GGA-PBEsol predicts that orthorhombic LaReSi2 (space group Cmcm, no. 63) (in the LaMnSi2 lattice) has a lowest optical phonon at the zone centre (negative if imaginary) of 67.43 cm⁻¹. HSE06 predicts that orthorhombic TiNb2C2 (space group Immm, no. 71) has a lowest optical phonon at the zone centre (negative if imaginary) of 208.2 cm⁻¹. GGA-PBEsol gives orthorhombic InAlB2P4 (space group Pmm2, no. 25) (P = 5 GPa) a lowest optical phonon at the zone centre (negative if imaginary) of 71.31 cm⁻¹. HSE06 predicts that ScZrGe2As2 (space group P4mm) has a lowest optical phonon at the zone centre (negative if imaginary) of 70.22 cm⁻¹.